First-principles data

HISS gives MgAuZn2 [P4/mmm] a frequency of the lowest Γ-point optical mode (negative values denote imaginary frequencies) of 84.93 cm-1.